Simulation summary

With r2SCAN, we obtain for Zr2Pd9Cu (P4/mmm) (remark: metallic, and in good metals electrons carry most of the heat) a bulk/shear modulus ratio of 2.68, a longitudinal wave speed c_L of 4.96 km/s, a transverse sound velocity of 2.48 km/s, an average speed of sound of 2.78 km/s, a Θ_D of 332 K and a κ_min of 0.89 W/m·K. With r2SCAN, we obtain for Ca₂SF₂ (#164) a band gap pressure coefficient of 27.4 meV/GPa, a computed V(dE_g/dV) of -1.99 eV, a computed volume deformation potential of the minimum direct band gap of -2.03 eV and a modulus of hydrostatic compression of 72.6 GPa. With r2SCAN+rVV10, we obtain for Mn₂Zn₁₁Ba₂As₂Te₆Se₆ (#115) a net magnetization of 0.00 μ_B/atom. Calculations on Cs2CrCl4 (I4/mmm) with r2SCAN+U+rVV10 yield an ε_1 at 633 nm of 2.2 and an optical dielectric constant (imaginary part, 633 nm) of 0.07. With r2SCAN, we obtain for In₁₂Ir₄Ba (#229) a shear modulus μ of 24.4 GPa, a modulus of elasticity of 64.9 GPa, a Poisson's ratio (μ) of 0.33, a mass density of 6.96 g cm⁻³, a modulus of hydrostatic compression of 63.5 GPa and a universal anisotropy index (5G_V/G_R + K_V/K_R − 6) of 14. With LDA, we obtain for Zr₃GeO₈ (#215) (remark: doubtful) a hole conductivity effective mass (directional harmonic mean) of 2.598 m0. With r2SCAN shifted to the HSE06 gap, we obtain for TaBiCaO₆ (#163) a zero-frequency electronic refractive index of 2.08, an electronic contribution to the dielectric constant of 4.34, a refractive index n (λ = 589 nm) of 2.17, a birefringence Δn at long wavelengths of 0.234, a birefringence at 589 nm of 0.281 and an Abbe number V_d of 16. Calculations on InBa₇Sb₂O₂ (#139) with r2SCAN+rVV10 yield a 5p-projected electron count per Ba site in the occupied bands of 5.9, a Ba 5p-band center vs. E_F (occupied states) of -14.15 eV, a 5s-projected electron count per In site in the occupied bands of 1.6, an In 5s-band center vs. E_F (occupied states) of -4.77 eV, a 5p-projected electron count per In site in the occupied bands of 3.3 and an In 5p-band center vs. E_F (occupied states) of -0.58 eV. With r2SCAN, we obtain for a (0001)-oriented surface of Ru₃Ta (#166) (film 21.9 angstroms in thickness) an electronic DOS in a window of about ±0.2 eV centered on the Fermi energy of 1.008 states/eV per atom. Calculations on Sr-site Ni in SrBa₅O₆ (#12) with r2SCAN with HSE06 band edges yield a number of unpaired electrons (q = +2) of 2, a number of unpaired electrons (q = +1) of 3, a number of unpaired electrons (q = 0) of 2, a number of unpaired electrons (q = -1) of 1 and a number of unpaired electrons (q = -2) of 0.00. Calculations on SrPd(PO4)2 (C2/c) (at 600 K) with r2SCAN yield a lattice thermal conductivity along the a axis within a single 100 nm grain of 1.2 W/m·K, a κ_L along b in a single 100 nm grain of 2.3 W/m·K and a c-axis lattice thermal conductivity of a single 100 nm grain of 1.5 W/m·K. Calculations on ZrInCuS₃ (#63) with r2SCAN + spin-orbit coupling (remark: The undoped crystal's own electrons and holes change the coefficient by 10 μV/K or more up to 10¹⁸ per cm³ at 600 K and up to 10¹⁹ at 900 K, and the second set's often at heavier doping and lower temperature too. Those values hang on the gap, and on giving electrons and holes the same relaxation time. r2SCAN usually makes a gap too narrow. HSE06 gives these bands a gap of 1.14 eV) yield a S_a (undoped, 600 K) of -489 μV K⁻¹, a S_a (undoped, 900 K) of -338 μV K⁻¹, an undoped b-axis Seebeck coefficient at 600 K of 626 μV K⁻¹, an undoped b-axis Seebeck coefficient at 900 K of 436 μV K⁻¹, a c-axis Seebeck coefficient α_c (undoped, T = 600 K) of 533 μV K⁻¹ and a c-axis Seebeck coefficient α_c (undoped, T = 900 K) of 411 μV K⁻¹.